Calculated properties

formula & space group & functional & result \\
\hline
LaAu3Al2 & Cmmm & DFT-r2SCAN & 3p orbital population per Al atom (occupied states) 2.5; centroid of the occupied Al 3p PDOS (EF = 0) -3.56 eV \\
trigonal ordered Hf0.5Ti0.5Cl3 & P-31c & r2SCAN+U+rVV10 & 5d orbital population per Hf atom (occupied states) 2.4; 3d orbital population per Ti atom (occupied states) 2.6; titanium 3d band centre (filled states only, valence band top at zero) -1.39 eV; 3p orbital population per Cl atom (occupied states) 5.4; chlorine 3p band centre (filled states only, valence band top at zero) -4.29 eV \\